{"compound": "Zr2MoIn", "space_group": "P4/mmm", "method": "PET-OMat-S (machine-learned potential)", "cell volume V [Å³]": 82.81, "number of formula units Z": 1, "volume per atom [Å³]": 20.70}
{"compound": "CoPd2HfO6", "space_group": "P-1", "method": "r2SCAN+U", "cell volume V [Å³]": 226.4, "number of atoms in the cell": 20}
{"compound": "Li3FeF6", "space_group": "R-3", "method": "PBE", "cell volume V (hexagonal axes, Z = 6) [Å³]": 653.7}
{"compound": "Al2Co5Ni", "space_group": "I4/mmm", "method": "EAM (force field)", "cell volume V (16 atoms) [Å³]": 197.8, "volume per atom [Å³]": 12.36}